| Compound | Symmetry | Method | Remark | Result |
|---|---|---|---|---|
| Na4Ra3P4 | Immm | r2SCAN+rVV10 | - | formation energy -0.8 eV per atom |
| CaBeB14 | Imma | r²SCAN | - | formation energy -0.3 eV per atom |
| amorphous 65.5ZnO–17Ga2O3–17.5ZrO2 (mol%) | - | r2SCAN+rVV10 | a learned potential made the glass | harmonic phonon specific heat at 500 K 0.567 J/g·K; harmonic phonon specific heat at 600 K 0.584 J/g·K |
| Nd6N3S4Cl | Pnma | r²SCAN | - | energy separation between the two highest valence bands 0.00 eV |